Simulation summary

When interstitial Mg in Mg2V2O7 (space group P-1) (in the growth that favours it most) is calculated with r2SCAN with HSE06 band edges (remark: further charges may be stable), the formation energy (charge +2, Fermi level at VBM) is -3.95 eV, the formation energy (charge +1, Fermi level at VBM) is -1.24 eV and the formation energy (charge 0, Fermi level at VBM) is 2.21 eV.
When an iodine-for-selenium substitution in La$_{10}$Se$_{19}$ (space group P4$_2$/n, No. 86) (at (0.25, 0.25, 0.25) on Wyckoff site 2a, growth optimized to form this defect) is calculated with r2SCAN+rVV10 with HSE06 band edges, the formation energy (charge +1, Fermi level at VBM) is 0.33 eV and the formation energy (charge 0, Fermi level at VBM) is 1.36 eV.